DFT results

Crystal; Space group; System; Method; Result
Co2Mn0.25Nb0.75Ga; Fm-3m; random substitutional alloy; DFT (r2SCAN); "mixing energy 2.8 meV/atom; interaction parameter 0.060 eV per shared site; net spin moment 0.63 μB/atom; density 8.90 g/cm³; volume above Vegard's law 0.4 %"
Ti3.75Zr1.25Ge3; P63/mcm; random alloy; DFT (r2SCAN); "mixing energy 30.7 meV/atom; interaction parameter 0.262 eV per shared site; density 6.23 g/cm³; volume above Vegard's law 0.7 %"
YNiSb0.257Bi0.743; F-43m; random alloy; DFT (r2SCAN); "mixing energy 0.8 meV/atom; interaction parameter 0.013 eV per shared site; density 8.39 g/cm³; volume above Vegard's law 0.0 %"
Sr3V0.5Ru1.5O7; I4/mmm; random substitutional alloy; r²SCAN+U; "mixing energy -5.1 meV/atom; interaction parameter -0.163 eV per shared site; net spin moment 0.29 μB/atom; density 5.88 g/cm³; volume above Vegard's law -0.1 %"